double perovskite Ba₂MgMoO₆ was studied in DFT-r2SCAN, where its splitting of the top two valence bands equals 0.00 eV.